Calculated properties

- Ga₂GeSe [I4̄2d], mobile holes (h⁺): r2SCAN+SOC (remark: The undoped crystal's own electrons and holes change the coefficient by 10 μV/K or more up to 10¹⁸ per cm³ at 900 K, and the second set's often at heavier doping and lower temperature too. Those values hang on the gap, and on giving electrons and holes the same relaxation time. r2SCAN usually makes a gap too narrow. HSE06 gives these bands a gap of 1.14 eV) S (300 K, doping 1e+18 cm⁻³) 504 uV/K, S (300 K, doping 1e+19 cm⁻³) 312 uV/K, S (300 K, doping 1e+20 cm⁻³) 154 uV/K, S (300 K, doping 1e+21 cm⁻³) 58 uV/K
- Ba₃O₂(AsO₄) [Cmc2₁]: r2SCAN volume per atom 19.8 Å³/atom
- Tb₂Fe₃Si₅ (terbium iron silicide) [P4/mnc]: r2SCAN net magnetic moment excluding 4f moments 0.00 μB per formula unit
- InSbCl6 [P3]: r2SCAN+rVV10 shifted to the HSE06 gap energy at which direct absorption first reaches 1 per micrometre 3.95 eV, computed absorption threshold measured from the band-gap energy 0.28 eV, energy at which direct absorption first reaches 10 per micrometre 4.08 eV, direct optical absorption coefficient α at λ = 589 nm 0.00 per μm, ideal PCE at 0.5 μm absorber thickness (direct transitions only) 0.0 %
- YCuAl₄Ge₂ (yttrium copper aluminum germanide) [R3̄m]: MACE-MPA-0 (machine-learned potential) G_VRH 38.68 GPa, E_VRH 100.0 GPa, C11 137.5 GPa, C12 48.99 GPa, C13 57.24 GPa, C33 122.8 GPa
- SrCu2O3 [Cmmm]: r2SCAN shifted to the HSE06 gap computed absorption threshold measured from the band-gap energy 0.35 eV, energy at which direct absorption first reaches 10 per micrometre 3.62 eV, direct optical absorption coefficient α at λ = 589 nm 0.00 per μm, ideal PCE at 0.5 μm absorber thickness (direct transitions only) 1.0 %
- KPI₄ [C2]: r2SCAN+rVV10 P–I nearest-neighbor distance 2.49 Å, K–I nearest-neighbor distance 3.48 Å
- intermetallic V₄WRu [Cmmm]: r2SCAN D(E) averaged from about 0.2 eV below to about 0.2 eV above EF 0.483 states/eV per atom
- kurgantaite (SrCaB₅O₉Cl·H₂O), n-type conduction: HSE06+SOC S (300 K, doping 1e+18 cm⁻³) -413 uV/K, S (300 K, doping 1e+19 cm⁻³) -222 uV/K, S (300 K, doping 1e+20 cm⁻³) -73 uV/K
- Sm2Tc2O7 [Fd-3m], at 300 K: r2SCAN frequency below which phonons contribute 50% of κL 54 cm-1, frequency below which phonons contribute 90% of κL 184 cm-1
- intermetallic ScFe₄Ru [F4̄3m]: r2SCAN modulus of elasticity in shear 88.5 GPa, tensile modulus 227 GPa, Poisson ratio (ν) 0.28, crystal density 7.50 g/cm3, B 174 GPa, universal anisotropy index A^U 0.01
- AgPSe [Pnma], mobile holes (h⁺): HSE06+SOC largest ratio of power factor to scattering time at room temperature 4.4 ×10¹⁰ W/(m K² s), largest ratio of power factor to scattering time at 600 K 11 ×10¹⁰ W/(m K² s), largest ratio of power factor to scattering time at 900 K 18 ×10¹⁰ W/(m K² s)
- intermetallic Sc₃RhZn₂ [P4/mmm], in the Y₃RhZn₂ lattice: r2SCAN lowest zone-center optical phonon frequency (negative if imaginary) 61.61 cm-1
- Ag₅Ni₂F₁₂ (silver nickel fluoride) [C2/m]: r2SCAN+U bulk modulus B0 54 GPa
- Ta₃Ge (tantalum germanide) [P4₂/n]: r2SCAN magnetization M 0.00 μ_B/atom
- ZrSnSe₃S [Pmn2₁]: r2SCAN+rVV10 elastic constant C11 122 GPa, elastic constant C12 28.6 GPa, elastic constant C13 10.8 GPa, elastic constant C22 74.0 GPa, elastic constant C23 9.0 GPa, elastic constant C33 31.0 GPa